Calculated properties

| Crystal | Symmetry | Method | Result |
|---|---|---|---|
| Y2Pd2Cu | Immm | DFT (r2SCAN) | number of electrons in occupied 4d states per Y atom 2.0; occupied Y 4d band centre relative to E_F -2.43 eV; number of electrons in occupied 4d states per Pd atom 9.3; occupied Pd 4d band centre relative to E_F -3.65 eV; number of electrons in occupied 3d states per Cu atom 9.7; occupied Cu 3d band centre relative to E_F -2.70 eV |
| La3CAs | Cmcm | r2SCAN+rVV10 | number of electrons in occupied 5d states per La atom 2.1; number of electrons in occupied 4f states per La atom 0.2; occupied La 4f band centre relative to E_F -1.59 eV; number of electrons in occupied 2p states per C atom 3.1; occupied C 2p band centre relative to E_F -1.65 eV; number of electrons in occupied 4s states per As atom 1.5 |
| Be2SrAsP | I4mm | DFT (r2SCAN) | number of electrons in occupied 4s states per As atom 1.4; DOS-weighted average of E − E_VBM over occupied As 4s states -10.55 eV; number of electrons in occupied 4p states per As atom 4.1; DOS-weighted average of E − E_VBM over occupied As 4p states -2.75 eV; number of electrons in occupied 3p states per P atom 4.1; DOS-weighted average of E − E_VBM over occupied P 3p states -3.03 eV |
| GaPtHo | Pnma | DFT (r2SCAN) | number of electrons in occupied 5d states per Ho atom 2.1; occupied Ho 5d band centre relative to E_F -2.93 eV; number of electrons in occupied 5d states per Pt atom 8.9; occupied Pt 5d band centre relative to E_F -3.73 eV; number of electrons in occupied 4s states per Ga atom 1.2; occupied Ga 4s band centre relative to E_F -6.88 eV |
| LaPdPt2Si2 | P-3m1 | DFT (r2SCAN) | number of electrons in occupied 5d states per La atom 2.0; occupied La 5d band centre relative to E_F -2.88 eV; number of electrons in occupied 4f states per La atom 0.2; occupied La 4f band centre relative to E_F -2.28 eV; number of electrons in occupied 4d states per Pd atom 9.3; occupied Pd 4d band centre relative to E_F -3.79 eV |
| Ta8Ti | I4/mmm | DFT (r2SCAN) | number of electrons in occupied 3d states per Ti atom 2.8; occupied Ti 3d band centre relative to E_F -1.16 eV; number of electrons in occupied 5d states per Ta atom 4.1; occupied Ta 5d band centre relative to E_F -1.70 eV |
| ZnCoSb | F-43m | DFT (r2SCAN) | number of electrons in occupied 5p states per Sb atom 3.8; occupied Sb 5p band centre relative to E_F -3.91 eV |
| In3Pd12Hf | P4/mmm | DFT (r2SCAN) | number of electrons in occupied 5d states per Hf atom 2.7; occupied Hf 5d band centre relative to E_F -3.05 eV; number of electrons in occupied 4d states per Pd atom 9.3; occupied Pd 4d band centre relative to E_F -2.58 eV; number of electrons in occupied 5s states per In atom 1.1; occupied In 5s band centre relative to E_F -5.79 eV |
| ZrCo2SiC | Cmcm | DFT (r2SCAN) | number of electrons in occupied 2p states per C atom 3.3; occupied C 2p band centre relative to E_F -4.59 eV |
| Sn6NiSr2 | Amm2 | DFT (r2SCAN) | number of electrons in occupied 3d states per Ni atom 9.0; occupied Ni 3d band centre relative to E_F -1.70 eV; number of electrons in occupied 5s states per Sn atom 1.5; occupied Sn 5s band centre relative to E_F -7.13 eV; number of electrons in occupied 5p states per Sn atom 2.9; occupied Sn 5p band centre relative to E_F -2.39 eV |
| AmCu2Sr2TlO7 | Pmm2 | r2SCAN+U | number of electrons in occupied 6d states per Am atom 1.2; DOS-weighted average of E − E_VBM over occupied Am 6d states -4.71 eV; number of electrons in occupied 5f states per Am atom 6.2; DOS-weighted average of E − E_VBM over occupied Am 5f states -0.75 eV; number of electrons in occupied 2p states per O atom 5.1; DOS-weighted average of E − E_VBM over occupied O 2p states -3.59 eV |
| BaPdPtSb2 | I4/mmm | r2SCAN+rVV10 | number of electrons in occupied 5p states per Ba atom 6.0; occupied Ba 5p band centre relative to E_F -13.48 eV; number of electrons in occupied 4d states per Pd atom 9.5; occupied Pd 4d band centre relative to E_F -2.60 eV; number of electrons in occupied 5d states per Pt atom 9.1; occupied Pt 5d band centre relative to E_F -3.77 eV |
| Zr3Te | P21/m | DFT (r2SCAN) | number of electrons in occupied 4d states per Zr atom 3.2; occupied Zr 4d band centre relative to E_F -1.51 eV; number of electrons in occupied 5s states per Te atom 1.6; occupied Te 5s band centre relative to E_F -12.89 eV; number of electrons in occupied 5p states per Te atom 4.3; occupied Te 5p band centre relative to E_F -4.81 eV |
| Bi2SnPt3 | Cmcm | DFT (r2SCAN) | number of electrons in occupied 6s states per Bi atom 1.9; occupied Bi 6s band centre relative to E_F -11.13 eV; number of electrons in occupied 6p states per Bi atom 3.0; occupied Bi 6p band centre relative to E_F -3.78 eV |
| Ca2Mg6Sn3 | P-62m | DFT (r2SCAN) | number of electrons in occupied 5s states per Sn atom 1.7; occupied Sn 5s band centre relative to E_F -7.44 eV; number of electrons in occupied 5p states per Sn atom 4.4; occupied Sn 5p band centre relative to E_F -2.12 eV |
| Zn2GeSiAs4 | I-4 | DFT (r2SCAN) | number of electrons in occupied 4s states per As atom 1.7; DOS-weighted average of E − E_VBM over occupied As 4s states -11.07 eV; number of electrons in occupied 4p states per As atom 4.0; DOS-weighted average of E − E_VBM over occupied As 4p states -3.10 eV |
| AuNi3N | Cmmm | DFT (r2SCAN) | number of electrons in occupied 3d states per Ni atom 8.7; occupied Ni 3d band centre relative to E_F -1.73 eV; number of electrons in occupied 5d states per Au atom 9.7; occupied Au 5d band centre relative to E_F -4.50 eV; number of electrons in occupied 2p states per N atom 4.3; occupied N 2p band centre relative to E_F -6.68 eV |
| IrLaCa2Ba | P4/mmm | DFT (r2SCAN) | number of electrons in occupied 5d states per Ir atom 8.4; occupied Ir 5d band centre relative to E_F -2.24 eV |
| Ba5PtAg2O | Cmc21 | DFT (r2SCAN) | number of electrons in occupied 2p states per O atom 5.3; occupied O 2p band centre relative to E_F -3.62 eV |
| C14H15N3 | P-1 | r2SCAN+rVV10 | number of electrons in occupied 2p states per C atom 2.8; DOS-weighted average of E − E_VBM over occupied C 2p states -5.63 eV; number of electrons in occupied 1s states per H atom 0.7; DOS-weighted average of E − E_VBM over occupied H 1s states -5.98 eV; number of electrons in occupied 2p states per N atom 3.5; DOS-weighted average of E − E_VBM over occupied N 2p states -4.59 eV |
| Y3Ru2Tl | P4/mmm | DFT (r2SCAN) | number of electrons in occupied 4d states per Y atom 2.0; occupied Y 4d band centre relative to E_F -1.87 eV; number of electrons in occupied 4d states per Ru atom 7.5; occupied Ru 4d band centre relative to E_F -1.64 eV; number of electrons in occupied 6s states per Tl atom 1.3; occupied Tl 6s band centre relative to E_F -6.83 eV |
| AcLa3K4Se8 | R-3m | r2SCAN+rVV10 | number of electrons in occupied 5f states per Ac atom 0.5; DOS-weighted average of E − E_VBM over occupied Ac 5f states -1.72 eV; number of electrons in occupied 4p states per Se atom 4.9; DOS-weighted average of E − E_VBM over occupied Se 4p states -1.00 eV |
| Pd4MnLa2As3 | P-4m2 | DFT (r2SCAN) | number of electrons in occupied 5d states per La atom 2.1; occupied La 5d band centre relative to E_F -2.64 eV; number of electrons in occupied 4f states per La atom 0.2; occupied La 4f band centre relative to E_F -2.06 eV; number of electrons in occupied 3d states per Mn atom 5.4; occupied Mn 3d band centre relative to E_F -3.56 eV |
| PtIr2V | P4/mmm | DFT (r2SCAN) | number of electrons in occupied 3d states per V atom 3.8; occupied V 3d band centre relative to E_F -2.57 eV; number of electrons in occupied 5d states per Ir atom 7.9; occupied Ir 5d band centre relative to E_F -3.69 eV; number of electrons in occupied 5d states per Pt atom 8.8; occupied Pt 5d band centre relative to E_F -4.65 eV |